First-principles data

monoclinic Cd2Hg3S2Se3 (space group Cm); N12; unit cell volume 551.1 Å³; number of formula units Z 2
monoclinic Cu2PtZrO5 (space group C2); DFT (r2SCAN); unit cell volume 492.1 Å³; number of formula units Z 4; volume per atom 13.67 Å³